Computed values

DFT (PBE) run on MgTb2Mn2 (space group P4/mbm) finished: unit cell volume (10 atoms) = 225.5 Å³
PET-OMat-S (machine-learned potential) run on Na2SiSTe2 (space group I4mm) finished: unit cell volume (Z = 2) = 344.4 Å³, volume per atom = 28.70 Å³
hybrid DFT (HSE06) run on Hf2MnO3 (space group P-62c) finished: unit cell volume = 146.1 Å³, number of atoms in the cell = 12
DFT (r2SCAN) run on FeNi4AsTe2 (space group Pc) finished: unit cell volume (Z = 2) = 281.1 Å³
r2SCAN+D3(BJ) run on C18H8N4O2 (space group C2/m) finished: unit cell volume = 612.5 Å³, number of formula units Z = 2
r2SCAN+D3(BJ) run on Sn2BiSbSe6 (space group R3) finished: unit cell volume (hexagonal axes, 30 atoms) = 865.4 Å³
OFR2 run on TlAsSe2 (space group P21/c) finished: unit cell volume = 1731 Å³, number of atoms in the cell = 64
DFT (r2SCAN) run on Y4Sb3As (space group Pm-3m) finished: unit cell volume (8 atoms) = 229.3 Å³
DFT (PBEsol) run on AgBSi (space group P63/mmc) finished: unit cell volume (Z = 2) = 82.36 Å³
MACE-MPA-0 (machine-learned potential) run on Cr12GaSn2 (space group I4/m) finished: unit cell volume = 390.0 Å³, number of atoms in the cell = 30
MACE-MPA-0 (machine-learned potential) run on NbSi (space group Cmmm) finished: unit cell volume = 63.24 Å³, number of atoms in the cell = 4
PET-MAD-S 1.6 (machine-learned potential) run on CaLu2SbN (space group P4/mmm) finished: unit cell volume = 106.0 Å³, number of formula units Z = 1
hybrid DFT (HSE06) run on CaAgZnSi2 (space group I-4m2) finished: unit cell volume = 186.7 Å³, number of formula units Z = 2
PET-OMAD-S (machine-learned potential) run on RhAgCu5Al (space group Pmm2) finished: unit cell volume = 100.9 Å³, number of atoms in the cell = 8
DFT (r2SCAN) run on Ag2MgTeS4 (space group Imma) finished: unit cell volume (Z = 4) = 632.6 Å³
r2SCAN+D4 run on beryllium arsenide (Be3As2) (space group P63/mmc) finished: unit cell volume (10 atoms) = 151.7 Å³
DFT (r2SCAN) run on rock-salt InAs (space group Fm-3m) finished: unit cell volume (Z = 4) = 183.5 Å³, volume per atom = 22.93 Å³
rSCAN run on Al4As3P (space group Pm-3m) finished: unit cell volume = 140.5 Å³, number of formula units Z = 1
SCAN run on Pd2IrPtGe4 (space group Pm) finished: unit cell volume (8 atoms) = 125.1 Å³, volume per atom = 15.63 Å³
DFT (r2SCAN) run on AuTi15O32 (space group P-1) finished: unit cell volume = 506.9 Å³, number of formula units Z = 1
DFT (PBEsol) run on Y3AuZn2 (space group P-3m1) finished: unit cell volume (Z = 1) = 132.2 Å³
DFT (r2SCAN) run on Fe6AlSi (space group P4/mmm) finished: unit cell volume = 93.84 Å³, number of formula units Z = 1, volume per atom = 11.73 Å³
DFT (LDA) run on KSbS2 (space group R-3m) finished: unit cell volume (hexagonal axes) = 297.3 Å³, number of atoms in the cell = 12
MACE-MPA-0 (machine-learned potential) run on Ni2Ge3Si (space group Aem2) finished: unit cell volume = 354.2 Å³, number of formula units Z = 4
r2SCAN+rVV10 run on Ti2CCl2 (space group P-3m1) finished: unit cell volume = 77.05 Å³, number of atoms in the cell = 5
DFT (r2SCAN) run on LiZnInS3 (space group R3m) finished: unit cell volume (hexagonal axes, 18 atoms) = 345.6 Å³, volume per atom = 19.20 Å³
r2SCAN+U run on KCuCrF6 (space group P21/c) finished: unit cell volume = 484.2 Å³, number of formula units Z = 4, volume per atom = 13.45 Å³
r2SCAN+D3 run on ZrBrCl (space group Pnma) finished: unit cell volume = 281.3 Å³, number of formula units Z = 4
DFT (PBEsol) run on InGa2Al3As6 (space group Cm) finished: unit cell volume = 567.5 Å³, number of atoms in the cell = 24
vdW-DF-cx run on SnC7 (space group P-43m) finished: unit cell volume = 64.87 Å³, number of atoms in the cell = 8, volume per atom = 8.109 Å³
vdW-DF-cx run on LiBaZnF6 (space group P312) finished: unit cell volume = 132.2 Å³, number of formula units Z = 1
r2SCAN+SOC run on perovskite LaNiO3 (space group R-3c) finished: unit cell volume (hexagonal axes, Z = 6) = 333.5 Å³